DFT results

According to PBEsol, ZnSiN2 (P-6m2) has a unit cell volume of 40.17 Å³ and a number of formula units Z of 1.
At the r2SCAN+rVV10 level, Rb2GeS3 (No. 12) shows a unit cell volume of 719.0 Å³, a number of atoms in the cell of 24 and a volume per atom of 29.96 Å³.
At the CHGNet 0.3.0 (machine-learned potential) level, La2TiNiO6 (P4/mmm) shows a unit cell volume (10 atoms) of 122.1 Å³ and a volume per atom of 12.21 Å³.
At the HSE06 level, Cu2LaSi2 (No. 69) shows a unit cell volume (20 atoms) of 343.0 Å³.
At the r2SCAN level, HgSrAs (No. 187) shows a unit cell volume of 82.60 Å³, a number of atoms in the cell of 3 and a volume per atom of 27.53 Å³.
According to MACE-MPA-0 (machine-learned potential), BaSrCa2I8 (Immm) has a unit cell volume (24 atoms) of 1175 Å³.
According to rev-vdW-DF2, Sb6SeS5 (No. 1) has a unit cell volume (Z = 1) of 321.6 Å³ and a volume per atom of 26.80 Å³.
At the r2SCAN+rVV10 level, Pb3AgBr6Cl2 (No. 12) shows a unit cell volume (24 atoms) of 783.8 Å³.
At the MS1 level, chalcopyrite MgGeP2 shows a unit cell volume (16 atoms) of 354.0 Å³ and a volume per atom of 22.12 Å³.
According to HSE06, MgZn2V2O8 (C2/m) has a unit cell volume (Z = 2) of 288.2 Å³.
At the PET-OMAD-S (machine-learned potential) level, InGaAsSb (No. 12) shows a unit cell volume of 180.0 Å³, a number of formula units Z of 2 and a volume per atom of 22.50 Å³.
At the MACE-MPA-0 (machine-learned potential) level, CdMgGe2O6 (No. 146) shows a unit cell volume (hexagonal axes) of 327.1 Å³, a number of formula units Z of 3 and a volume per atom of 10.90 Å³.
At the PBEsol level, GaYF6 (No. 225) shows a unit cell volume of 532.6 Å³, a number of formula units Z of 4 and a volume per atom of 16.64 Å³.
At the HSE06+D3(BJ) level, ordered Zr0.5Ti0.5Te2 (No. 10) shows a unit cell volume of 156.4 Å³ and a number of atoms in the cell of 6.
According to PBEsol, KNa2CuO2 (I4mm) has a unit cell volume of 202.0 Å³, a number of atoms in the cell of 12 and a volume per atom of 16.84 Å³.
At the r2SCAN+rVV10 level, CdLuKPo3 (No. 63) shows a unit cell volume of 839.3 Å³, a number of formula units Z of 4 and a volume per atom of 34.97 Å³.